Within TM, ZnFe2CrO6 (R3, No. 146) is found to have a magnetic moment of 0.40 μB per atom.
Within r2SCAN meta-GGA, TiNb2S4 (C2/m, No. 12) is found to have a magnetic moment of 0.16 μB per atom.
Within r2SCAN meta-GGA, Nb4Mn6ZnAl (P-3m1, No. 164) is found to have a magnetic moment of 0.00 μB per atom.
Within r2SCAN meta-GGA, YScMn2Si2 (P4mm, No. 99) is found to have a magnetic moment of 0.00 μB per atom.
CuV3O8 (C2/m) was studied in TASK (remark: doubtful: the result may have an error that comes from the set-up or the analysis), where its magnetic moment equals 0.13 μB per atom.
Within r2SCAN meta-GGA, ScCr2C2 (Fddd) is found to have a magnetic moment of 0.00 μB per atom.
Within r2SCAN meta-GGA, Ca3EuN2I2 (P3m1, No. 156) is found to have a magnetic moment of 0.88 μB per atom.
YMg14Zr (P-6m2, No. 187) was studied in r2SCAN meta-GGA, where its magnetic moment equals 0.10 μB per atom.